First-principles data

* YCr(BO3)2 [R-3]: r²SCAN+U effective density of states in the valence band at 300 K 2.3e+20 per cm³, splitting between the top valence band and the next same-spin band 0.22 eV, energy distance to the opposite-spin VBM 1.01 eV
* Cs$_2$SrU$_3$Se$_8$ [R3m]: r²SCAN+rVV10 effective density of states in the valence band at 300 K 4.3e+20 per cm³, splitting between the top valence band and the next same-spin band 0.00 eV, energy distance to the opposite-spin VBM 1.31 eV
* Li2PuBr6 [P-31m]: r²SCAN+rVV10 effective density of states in the valence band at 300 K 4e+19 per cm³, splitting between the top valence band and the next same-spin band 0.23 eV, energy distance to the opposite-spin VBM 0.48 eV
* LuTiO$_3$ perovskite: r²SCAN+U effective density of states in the valence band at 300 K 5.7e+20 per cm³, splitting between the top valence band and the next same-spin band 0.00 eV
* Rb$_2$CrO$_3$ [C2/c]: r²SCAN+U effective density of states in the valence band at 300 K 5.9e+20 per cm³, splitting between the top valence band and the next same-spin band 0.15 eV, energy distance to the opposite-spin VBM 1.71 eV
* TlCr$_3$Se$_5$ [C2/m]: r²SCAN effective density of states in the valence band at 300 K 6.5e+19 per cm³, splitting between the top valence band and the next same-spin band 0.11 eV, energy distance to the opposite-spin VBM 0.22 eV
* RbBePuSe3 [P21/m]: r²SCAN+rVV10 effective density of states in the valence band at 300 K 2.9e+20 per cm³, splitting between the top valence band and the next same-spin band 0.00 eV, energy distance to the opposite-spin VBM 1.25 eV
* Gd$_3$Fe$_4$CmO$_{12}$ [Pm]: r²SCAN+U effective density of states in the valence band at 300 K 2.8e+20 per cm³, splitting between the top valence band and the next same-spin band 0.01 eV, energy distance to the opposite-spin VBM 0.13 eV